* Ge1 K2 Pt8 (Amm2, #38): DFT (PBEsol) conventional cell volume (Z = 2) 409.9 Å³
* Zn6Se5Te (P31m): Stillinger-Weber (force field) conventional cell volume 285.6 Å³, number of atoms in the cell 12
* Cd1 Cs2 Ge4 (Imm2, #44): r2SCAN+rVV10 conventional cell volume (Z = 2) 547.5 Å³, volume per atom 39.11 Å³
* Bi1 Co1 La4 Sb1 (Amm2, #38): HSE06 hybrid DFT conventional cell volume 421.5 Å³, number of atoms in the cell 14